Task: estimate the r2SCAN+D3 result for tetragonal SrO<sub>2</sub> (strontium peroxide) in I4/mmm.
Answer: conventional cell volume (6 atoms) 82.50 Å³